Calculated properties

When Sr2SnBi2 (space group No. 127) is calculated with r2SCAN+rVV10, the imaginary part of the dielectric constant due to interband transitions at 3 eV is 14 and the imaginary part of the dielectric constant due to interband transitions at 5 eV is 4.9.
We ran r²SCAN on NaPd3Ge2 (space group No. 74) and found that its imaginary part of the dielectric constant due to interband transitions at 3 eV is 11 and its imaginary part of the dielectric constant due to interband transitions at 5 eV is 6.1.
When Na3BaYb2BiSb2 (space group No. 38) is calculated with r2SCAN+rVV10, the imaginary part of the dielectric constant due to interband transitions at 0.5 eV is 3.9, the imaginary part of the dielectric constant due to interband transitions at 0.75 eV is 4.0, the imaginary part of the dielectric constant due to interband transitions at 1 eV is 4.0, the imaginary part of the dielectric constant due to interband transitions at 1.25 eV is 3.1, the imaginary part of the dielectric constant due to interband transitions at 1.5 eV is 2.0 and the imaginary part of the dielectric constant due to interband transitions at 2 eV is 4.9.
We ran r²SCAN on WCo2Ni (space group No. 123) and found that its imaginary part of the dielectric constant due to interband transitions at 3 eV is 28 and its imaginary part of the dielectric constant due to interband transitions at 5 eV is 7.8.